Q: What does PBEsol give for CrTiZrN3 [I4mm] (remark: another spin order may be lower)?
A: The net magnetic moment is 2.18 μB/formula unit.

Task: estimate the r2SCAN result for Ca1 Co1 Si2 [R$\bar{3}$m].
Answer: total magnetic moment 0.85 μB/formula unit

Q: What does r2SCAN give for HfMoC2 [R3m]?
A: The magnetic moment is 0.00 μB per formula unit.

Q: What does r2SCAN give for Ag1 P1 S1 [Pnma]?
A: The magnetic moment is 0.00 μB/formula unit.

Task: estimate the r2SCAN result for Gd1 Na1 Se2 [R$\bar{3}$m].
Answer: total spin moment 0.00 μB per formula unit

Task: estimate the r2SCAN result for MgNiBe4 [F-43m].
Answer: net magnetic moment 0.00 μB/formula unit

Q: What does r2SCAN give for Lu9 N20 Zr10 [R$\bar{3}$m]?
A: The net magnetic moment is 0.00 μB per formula unit.

Q: What does r2SCAN give for galena (PbS) [Fm$\bar{3}$m]?
A: The total magnetic moment per formula unit is 0.00 μB.

Q: What does r2SCAN give for K2Zr(PO4)2 [P-3]?
A: The total magnetic moment is 0.00 μB per formula unit.

Task: estimate the r2SCAN result for La2Ti2Ge2O11 [Cm].
Answer: magnetic moment 0.00 μB/formula unit

Task: estimate the PBEsol+SOC result for TiAlV2Pd12 [I4/mmm] (remark: another spin order may be lower).
Answer: total magnetic moment per formula unit 1.55 μB

Q: What does r2SCAN give for KPd2F5 [Imma]?
A: The net moment per formula unit is 0.00 μB.

Q: What does r2SCAN give for Rh7 Ru5 [R3m]?
A: The net moment is 0.00 μB/formula unit.

Task: estimate the r2SCAN result for Sr11Os4O24 [C2/c].
Answer: total magnetic moment per formula unit 0.00 μB

Task: estimate the MS2 result for Co2 Cu1 Fe2 Ni7 [P$\bar{4}$m2] (remark: another spin order may be lower).
Answer: total spin moment 14.45 μB per formula unit

Q: What does mBEEF give for Cs1 I3 V1 [P6$_{3}$/mmc] (remark: not the ground state)?
A: The total spin moment per formula unit is 3.0 μB.

Task: estimate the r2SCAN result for LiTb4Ni [P4/mcc] (remark: 4f moments left out; the magnetic order is undecided).
Answer: net magnetic moment 0.98 μB per formula unit

Q: What does r2SCAN give for BaSrMgWO6 [F-43m]?
A: The magnetic moment is 0.00 μB/formula unit.

Q: What does r2SCAN give for Cd3 Hg1 O4 [Pm$\bar{3}$m]?
A: The net moment is 0.00 μB/formula unit.

Task: estimate the PBE result for AgLaO2 [P63/mmc].
Answer: magnetic moment 0.00 μB per formula unit

Q: What does HSE06 give for Cr1 Hf1 P1 [Pnma] (remark: other calculations of this phase find no net moment)?
A: The total spin moment is 2.95 μB per formula unit.

Task: estimate the r2SCAN+U result for Mn3PaO8 [C2/m].
Answer: total spin moment 10.00 μB/formula unit

Task: estimate the r2SCAN+rVV10 result for B12 Fe1 H12 [P$\bar{1}$].
Answer: total spin moment 0.00 μB per formula unit

Task: estimate the r2SCAN result for H5 Os1 Tm1 [Cmcm] (remark: 4f moments left out).
Answer: magnetic moment 0.00 μB per formula unit